Simulation summary

At the TM level, wurtzite HgS (P63mc, hexagonal) (remark: doubtful: it includes the strain energy of another functional's geometry) shows an energy difference ΔE with respect to the zincblende phase of -0.20 meV/atom.